r²SCAN+rVV10, against HSE06's band edges predicts that Ga_Ge in triclinic PtGeSbS4Cl3 (P-1, #2) has a donor level below the CBM of 1.49 eV, an acceptor CTL w.r.t. VBM of 0.63 eV, a deepest defect level measured from the nearest band edge of 0.63 eV, an acceptor PL peak energy of 1.02 eV and a classical energy barrier to non-radiative capture at the defect of 0.55 eV.

In experiments on Ca4In2N (tetragonal), the density is 3.82 g/cm³ (X-ray density from lattice parameters). r2SCAN gives tetragonal Ca4In2N (I4_1/amd, #141) a shear modulus μ of 36.4 GPa, a tensile modulus of 87.0 GPa, a Poisson's ratio (μ) of 0.20, a mass density of 3.86 g/cm^3, a K of 47.6 GPa and a universal anisotropy index A^U of 0.23.

AMSET without the carriers' screening of phonons (r²SCAN's bands fitted to HSE06's, with spin-orbit coupling) gives rhombohedral TiGeO3 (R-3, #148) a μp at 600 K from AMSET of 19 cm² V⁻¹ s⁻¹, a maximum p-type power factor at 600 K from AMSET of 2.4 μW/(cm K²), an AMSET-predicted Seebeck coefficient α at nh = 10¹⁹ cm⁻³ and T = 600 K of 263 μV/K, a maximum p-type thermoelectric figure of merit at 600 K (assumed κL) of 0.13, a second-best-axis μp at 600 K computed with AMSET of 22 cm² V⁻¹ s⁻¹ and a hole POP scattering rate at 600 K (undoped crystal) of 154.8 per ps.

r2SCAN predicts that monoclinic CsCOF3 (P2_1/c, #14) has a Pugh's ductility index (B/G) of 3.38, a longitudinal sound velocity of 2.54 km/s, a transverse speed of sound of 1.17 km/s, a Debye velocity of 1.32 km/s, a Debye temperature θD of 149 K and a lower limit of lattice thermal conductivity of 0.39 W/(m·K).

r²SCAN+U predicts that triclinic NiV9O15 (P-1, #2) has a mass density of 5.00 g/cm^3, an energy relative to the most stable decomposition products of 16 meV atom⁻¹ and a N(EF) of 0.21 per eV per atom.

r2SCAN predicts that tetragonal Ba2Cu4Sb3As (P-4m2, #115) has a Fermi-level DOS including spin-orbit effects of 0.35 per eV per atom.

r²SCAN + spin-orbit coupling gives conduction electrons in rhombohedral CuTaO3 (R-3, #148) (remark: The undoped crystal's own electrons and holes change the coefficient by 10 μV/K or more up to 10¹⁸ per cm³ at 900 K, and the second set's often at heavier doping and lower temperature too. Those values hang on the gap, and on giving electrons and holes the same relaxation time. r2SCAN usually makes a gap too narrow. HSE06 gives these bands a gap of 2.93 eV) a S (900 K, doping 1e+18 cm⁻³) of -831 μV/K, a S (900 K, doping 1e+19 cm⁻³) of -645 μV/K, a S (900 K, doping 1e+20 cm⁻³) of -446 μV/K and a S (900 K, doping 1e+21 cm⁻³) of -247 μV/K.

r²SCAN with HSE06 band edges gives V_H in hexagonal LiMg4Os2H13 (P6_3/mmc, #194) (at (0, 0, 0.25) on the 2b Wyckoff position) (remark: further charges may be stable) a number of singly occupied orbitals in the +1 charge state of 0.00, a number of singly occupied orbitals in the 0 charge state of 1 and a number of singly occupied orbitals in the -1 charge state of 0.00.